Within r²SCAN+rVV10, HgSnBi₂ intermetallic (space group R3̄m) is found to have a cell volume (hexagonal axes) of 356.3 Å³ and a number of formula units Z of 3.
vanadium ruthenium germanide (VRu₃Ge₂) (space group P4/nmm) was studied in r²SCAN, where its cell volume equals 161.9 Å³, its number of formula units Z equals 2 and its volume per atom equals 13.49 Å³.